Task: estimate the r2SCAN+rVV10 result for ZrNiAgSi2 [I-4m2].
Answer: ΔH_f -0.5 eV atom⁻¹

Task: estimate the RPA@r2SCAN result for chalcopyrite NaPN2 [I-42d].
Answer: ΔH_f -0.7 eV atom⁻¹

Task: estimate the r2SCAN+rVV10 result for Sn2BiF [P4/nmm].
Answer: ΔH_f -0.7 eV atom⁻¹

Task: estimate the r2SCAN+rVV10 result for Ag2CdBr2Cl2 [Pmn21].
Answer: ΔH_f -0.8 eV atom⁻¹

Q: What does r2SCAN+U+rVV10 give for CsK2MnCl8 [P2/m]?
A: The ΔH_f is -1.6 eV atom⁻¹.

Q: What does r2SCAN give for C14 Laves phase YTc2?
A: The ΔH_f is -0.2 eV atom⁻¹.

Task: estimate the PBEsol result for TaNbCo2Ag4 [P-4m2].
Answer: ΔH_f 0.3 eV atom⁻¹

Task: estimate the r2SCAN result for Hf3SiO8 [I-42m].
Answer: ΔH_f -3.6 eV atom⁻¹

Q: What does HSE06 give for Pt3Ag2Cu2 [C2/m]?
A: The ΔH_f is -0.1 eV atom⁻¹.

Task: estimate the WC result for Sr8ZnAg [Cmmm].
Answer: ΔH_f 0.0 eV atom⁻¹

Task: estimate the PBEsol result for Ta5TiC3 [P3m1].
Answer: ΔH_f -0.7 eV atom⁻¹

Q: What does r2SCAN give for NiAl2 [P-62m]?
A: The ΔH_f is -0.4 eV atom⁻¹.

Task: estimate the r2SCAN result for Ti6GeSi2 [P-62m].
Answer: ΔH_f -0.7 eV atom⁻¹

Q: What does r2SCAN give for RuWCN [Amm2]?
A: The ΔH_f is 0.1 eV atom⁻¹.

Task: estimate the r2SCAN+rVV10 result for Ba4SnSbO [Cmcm].
Answer: ΔH_f -1.5 eV atom⁻¹

Task: estimate the r2SCAN+rVV10 result for CaMnTiN3 [Pnma].
Answer: ΔH_f -1.4 eV atom⁻¹

Task: estimate the r2SCAN+rVV10 result for C32H20Cu2Mo4N4O17 [P-1].
Answer: ΔH_f -0.5 eV atom⁻¹

Task: estimate the r2SCAN+U result for LaSmCr2O8 [I-4m2].
Answer: ΔH_f -2.8 eV atom⁻¹

Task: estimate the r2SCAN+rVV10 result for C10H17IO5 [P21].
Answer: ΔH_f -0.4 eV atom⁻¹

Task: estimate the PBEsol result for Fe2CrCSn [P4/mmm].
Answer: ΔH_f 0.0 eV atom⁻¹

Task: estimate the MACE-MPA-0 (machine-learned potential) result for Hf4InAl [P-6m2].
Answer: ΔH_f -0.2 eV atom⁻¹

Task: estimate the r2SCAN result for LuRu3B2 [P6/mmm].
Answer: ΔH_f -0.5 eV atom⁻¹

Task: estimate the r2SCAN result for Ba3CaPt8 [R3m].
Answer: ΔH_f -0.9 eV atom⁻¹

Task: estimate the r2SCAN+rVV10 result for CsAgHfTe2Se [P21/m].
Answer: ΔH_f -1.1 eV atom⁻¹